Calculations on CaMgAg₄Ga₂ [R3̄m] with r2SCAN yield an absorptive part of the interband relative permittivity at 0.5 eV of 64, an absorptive part of the interband relative permittivity at 0.75 eV of 34, an absorptive part of the interband relative permittivity at 1 eV of 28, an absorptive part of the interband relative permittivity at 1.25 eV of 24, an absorptive part of the interband relative permittivity at 1.5 eV of 17 and an absorptive part of the interband relative permittivity at 2 eV of 13.

Calculations on Ba₂PdGa₁₀ [I4/mmm] with r2SCAN yield an absorptive part of the interband relative permittivity at 3 eV of 18 and an absorptive part of the interband relative permittivity at 5 eV of 5.8.

With r2SCAN, we obtain for In₁₁Sn [P6/mmm] an absorptive part of the interband relative permittivity at 0.5 eV of 181, an absorptive part of the interband relative permittivity at 0.75 eV of 93, an absorptive part of the interband relative permittivity at 1 eV of 65, an absorptive part of the interband relative permittivity at 1.25 eV of 54, an absorptive part of the interband relative permittivity at 1.5 eV of 31 and an absorptive part of the interband relative permittivity at 2 eV of 14.

Calculations on TiPd2Au [Pmmn] with r2SCAN yield an absorptive part of the interband relative permittivity at 0.5 eV of 30, an absorptive part of the interband relative permittivity at 0.75 eV of 26, an absorptive part of the interband relative permittivity at 1 eV of 21, an absorptive part of the interband relative permittivity at 1.25 eV of 23, an absorptive part of the interband relative permittivity at 1.5 eV of 32 and an absorptive part of the interband relative permittivity at 2 eV of 28.

Calculations on Sr₂CuH₆ [I4/mmm] with r2SCAN yield an absorptive part of the interband relative permittivity at 0.5 eV of 7.2, an absorptive part of the interband relative permittivity at 0.75 eV of 3.3, an absorptive part of the interband relative permittivity at 1 eV of 3.5, an absorptive part of the interband relative permittivity at 1.25 eV of 1.4, an absorptive part of the interband relative permittivity at 1.5 eV of 0.55 and an absorptive part of the interband relative permittivity at 2 eV of 0.37.

With r²SCAN+rVV10, we obtain for KGaSb [Pmmn] an absorptive part of the interband relative permittivity at 3 eV of 7.2 and an absorptive part of the interband relative permittivity at 5 eV of 7.8.

With r2SCAN, we obtain for orthorhombic MoRuP an absorptive part of the interband relative permittivity at 0.5 eV of 39, an absorptive part of the interband relative permittivity at 0.75 eV of 36, an absorptive part of the interband relative permittivity at 1 eV of 29, an absorptive part of the interband relative permittivity at 1.25 eV of 33, an absorptive part of the interband relative permittivity at 1.5 eV of 36 and an absorptive part of the interband relative permittivity at 2 eV of 33.

Calculations on Fe2Ir [Cmcm] with r2SCAN yield an absorptive part of the interband relative permittivity at 0.5 eV of 56, an absorptive part of the interband relative permittivity at 0.75 eV of 38, an absorptive part of the interband relative permittivity at 1 eV of 30, an absorptive part of the interband relative permittivity at 1.25 eV of 25, an absorptive part of the interband relative permittivity at 1.5 eV of 25 and an absorptive part of the interband relative permittivity at 2 eV of 21.

With r²SCAN+rVV10, we obtain for La₃PTe₂ [C2/m] an absorptive part of the interband relative permittivity at 0.5 eV of 18, an absorptive part of the interband relative permittivity at 0.75 eV of 22, an absorptive part of the interband relative permittivity at 1 eV of 8.1, an absorptive part of the interband relative permittivity at 1.25 eV of 3.5, an absorptive part of the interband relative permittivity at 1.5 eV of 2.0 and an absorptive part of the interband relative permittivity at 2 eV of 1.7.

Calculations on LaTiIr [P4/nmm] with r2SCAN yield an absorptive part of the interband relative permittivity at 0.5 eV of 46, an absorptive part of the interband relative permittivity at 0.75 eV of 21, an absorptive part of the interband relative permittivity at 1 eV of 21, an absorptive part of the interband relative permittivity at 1.25 eV of 24, an absorptive part of the interband relative permittivity at 1.5 eV of 23 and an absorptive part of the interband relative permittivity at 2 eV of 14.

With r2SCAN, we obtain for BaPd₄In₆ [I4̄2m] an absorptive part of the interband relative permittivity at 3 eV of 10 and an absorptive part of the interband relative permittivity at 5 eV of 5.1.

With r2SCAN, we obtain for Mg₃Pt₂Ge₃ [Cmcm] an absorptive part of the interband relative permittivity at 0.5 eV of 67, an absorptive part of the interband relative permittivity at 0.75 eV of 48, an absorptive part of the interband relative permittivity at 1 eV of 28, an absorptive part of the interband relative permittivity at 1.25 eV of 20, an absorptive part of the interband relative permittivity at 1.5 eV of 17 and an absorptive part of the interband relative permittivity at 2 eV of 16.

Calculations on LaPdZn₂In [Imm2] with r2SCAN yield an absorptive part of the interband relative permittivity at 3 eV of 10 and an absorptive part of the interband relative permittivity at 5 eV of 6.2.

With r2SCAN, we obtain for SrLaIr2Ga2 [P-3m1] an absorptive part of the interband relative permittivity at 0.5 eV of 37, an absorptive part of the interband relative permittivity at 0.75 eV of 30, an absorptive part of the interband relative permittivity at 1 eV of 29, an absorptive part of the interband relative permittivity at 1.25 eV of 30, an absorptive part of the interband relative permittivity at 1.5 eV of 25 and an absorptive part of the interband relative permittivity at 2 eV of 19.

Calculations on UPH [P-6m2] with r2SCAN yield an absorptive part of the interband relative permittivity at 3 eV of 15 and an absorptive part of the interband relative permittivity at 5 eV of 5.7.

With r2SCAN, we obtain for Sc₆CoRu [I4/mmm] an absorptive part of the interband relative permittivity at 3 eV of 12 and an absorptive part of the interband relative permittivity at 5 eV of 6.8.

With r2SCAN, we obtain for Y₃ZrIr₈ [R3m] an absorptive part of the interband relative permittivity at 0.5 eV of 85, an absorptive part of the interband relative permittivity at 0.75 eV of 75, an absorptive part of the interband relative permittivity at 1 eV of 62, an absorptive part of the interband relative permittivity at 1.25 eV of 45, an absorptive part of the interband relative permittivity at 1.5 eV of 36 and an absorptive part of the interband relative permittivity at 2 eV of 41.

With r2SCAN, we obtain for ScRuCuIn [Pmmm] an absorptive part of the interband relative permittivity at 3 eV of 17 and an absorptive part of the interband relative permittivity at 5 eV of 9.3.

Calculations on Y2Pt4In3Sn [P-4m2] with r2SCAN yield an absorptive part of the interband relative permittivity at 3 eV of 11 and an absorptive part of the interband relative permittivity at 5 eV of 7.2.

With r2SCAN, we obtain for PdPt2Ga6 [P-3m1] an absorptive part of the interband relative permittivity at 3 eV of 8.3 and an absorptive part of the interband relative permittivity at 5 eV of 3.9.

With r2SCAN, we obtain for Gd₂ThMg [P4/mmm] an absorptive part of the interband relative permittivity at 0.5 eV of 96, an absorptive part of the interband relative permittivity at 0.75 eV of 82, an absorptive part of the interband relative permittivity at 1 eV of 52, an absorptive part of the interband relative permittivity at 1.25 eV of 36, an absorptive part of the interband relative permittivity at 1.5 eV of 29 and an absorptive part of the interband relative permittivity at 2 eV of 23.

With r2SCAN, we obtain for Ca₃Au₃Zn₈ [Immm] an absorptive part of the interband relative permittivity at 0.5 eV of 110, an absorptive part of the interband relative permittivity at 0.75 eV of 59, an absorptive part of the interband relative permittivity at 1 eV of 42, an absorptive part of the interband relative permittivity at 1.25 eV of 31, an absorptive part of the interband relative permittivity at 1.5 eV of 23 and an absorptive part of the interband relative permittivity at 2 eV of 15.

Calculations on Ag₂Zn₈Al₃ [P2/m] with r2SCAN yield an absorptive part of the interband relative permittivity at 3 eV of 12 and an absorptive part of the interband relative permittivity at 5 eV of 2.0.

Calculations on Mg₃PtAu [Fmmm] with r2SCAN yield an absorptive part of the interband relative permittivity at 3 eV of 6.9 and an absorptive part of the interband relative permittivity at 5 eV of 4.2.

Calculations on CaCuAg [P6̄m2] with r2SCAN yield an absorptive part of the interband relative permittivity at 3 eV of 6.3 and an absorptive part of the interband relative permittivity at 5 eV of 2.2.

Calculations on Ta₂FeCo [Amm2] with r2SCAN yield an absorptive part of the interband relative permittivity at 3 eV of 26 and an absorptive part of the interband relative permittivity at 5 eV of 16.

With r2SCAN, we obtain for ZrTi₂Si [Cmcm] an absorptive part of the interband relative permittivity at 3 eV of 14 and an absorptive part of the interband relative permittivity at 5 eV of 8.7.

With r2SCAN, we obtain for Mg₃Ni₆Si₂ [Im3̄m] an absorptive part of the interband relative permittivity at 3 eV of 9.2 and an absorptive part of the interband relative permittivity at 5 eV of 5.8.

With r2SCAN, we obtain for YPdPt₄ [F4̄3m] an absorptive part of the interband relative permittivity at 3 eV of 12 and an absorptive part of the interband relative permittivity at 5 eV of 8.3.

Calculations on Rh₃PtBi₄ [P2/m] with r2SCAN yield an absorptive part of the interband relative permittivity at 0.5 eV of 54, an absorptive part of the interband relative permittivity at 0.75 eV of 43, an absorptive part of the interband relative permittivity at 1 eV of 44, an absorptive part of the interband relative permittivity at 1.25 eV of 33, an absorptive part of the interband relative permittivity at 1.5 eV of 22 and an absorptive part of the interband relative permittivity at 2 eV of 14.

With r2SCAN, we obtain for SrCa₅Pd₆ [Immm] an absorptive part of the interband relative permittivity at 3 eV of 5.5 and an absorptive part of the interband relative permittivity at 5 eV of 3.8.

Calculations on Rh₂IrZn₈ [Immm] with r2SCAN yield an absorptive part of the interband relative permittivity at 0.5 eV of 39, an absorptive part of the interband relative permittivity at 0.75 eV of 42, an absorptive part of the interband relative permittivity at 1 eV of 23, an absorptive part of the interband relative permittivity at 1.25 eV of 24, an absorptive part of the interband relative permittivity at 1.5 eV of 22 and an absorptive part of the interband relative permittivity at 2 eV of 16.